{"formula": "Li5Lu3Pd8", "sg": "Pm-3m", "xc": "a learned potential, quasi-harmonic to first order, on a structure that the potential relaxed and DFT didn't", "α_c (300 K, MLIP) [×10⁻⁶ K⁻¹]": 15.2}
{"formula": "strontium magnesium nickel nitride (Sr₂MgNi₃N₃)", "sg": "Amm2", "xc": "a learned potential, quasi-harmonic to first order, on a structure that the potential relaxed and DFT didn't", "α_c (300 K, MLIP) [×10⁻⁶ K⁻¹]": 10.9}